r2SCAN+rVV10 run on trigonal cesium hexahydroperoxostannate (Cs₂SnO₁₂H₆) in P3̄ finished: O 2p orbital occupancy per atom = 4.5, oxygen 2p band centre (filled states only, valence band top at zero) = -3.68 eV, H 1s orbital occupancy per atom = 0.3, hydrogen 1s band centre (filled states only, valence band top at zero) = -6.85 eV
DFT (r2SCAN) run on β-lithium gallium oxide finished: energy above the ground-state hull = 0.0 meV/atom, cohesive energy per atom = 4.74 eV/atom, density = 4.21 g/cm3; vs lab value: density 4.187 g/cm³ (orthorhombic, point group mm2, single crystal)
DFT (r2SCAN) run on monoclinic RhIrPt₆ in C2/m finished: net magnetic moment μ = 0.3 μB per atom
DFT-PBEsol run on ramsdellite titania, point defect P_Ti, 1-in-8 replacement (remark: doubtful: the moment doesn't fit the electron count, so bands are partly filled on this k-mesh) finished: net spin magnetic moment per cell = 0.503 μ_B, highest spin magnetic moment among all atomic sites = 0.257 μ_B
DFT (r2SCAN) run on monoclinic SrTiRuO₆ in P2 (remark: has imaginary modes; without LO-TO splitting) finished: highest phonon wavenumber at q = 0 (without LO–TO splitting) = 731 cm⁻¹
DFT (r2SCAN) run on BaZr(BO3)2 in R-3 finished: net magnetic moment μ = 0.0 μB per atom
PET-MAD-S 1.6 (machine-learned potential) run on orthorhombic TiZr₂N in Immm, constrained to the HfZr₂N lattice finished: minimum optical phonon frequency ω_min at the Γ point (imaginary modes negative) = 148.2 cm⁻¹
r2SCAN + spin-orbit coupling run on monoclinic La₂CoGe in P2₁/m finished: Co orbital magnetic moment (spin quantization axis along b) = 0.074 μ_B
DFT (r2SCAN) run on Ti2PdIn in P4/mmm finished: Ti 3d PDOS at EF (states/eV/Ti atom) = 0.85, Pd 4d PDOS at EF (states/eV/Pd atom) = 0.25, In 5s PDOS at EF (states/eV/In atom) = 0.014, In 5p PDOS at EF (states/eV/In atom) = 0.30
r2SCAN+rVV10 run on a-TiO₂–Al₂O₃–Nb₂O₅ (67.5 mol% TiO₂, 20.5 mol% Al₂O₃, 11.9 mol% Nb₂O₅) (remark: a learned potential made the glass; this method failed its lab check; its conductivities tend to be low) finished: κ at room temperature in the Allen-Feldman model = 1.13 W m⁻¹ K⁻¹, α(300 K) = 0.450 mm²/s
hybrid DFT (HSE06) run on trigonal zinc tin nitride (ZnSnN₂) in P3m1 finished: net magnetic moment μ = 0.0 μB per atom
r2SCAN+rVV10 with dielectric-dependent hybrid r2SCAN band edges run on MgGeP₂(101)/AgAlSe₂(101) heterostructure, coincidence cell 3 (remark: this method missed its lab check) finished: ΔEv (MgGeP₂ relative to AgAlSe₂) = 0.47 eV, ΔEc (MgGeP₂ relative to AgAlSe₂) = -0.04 eV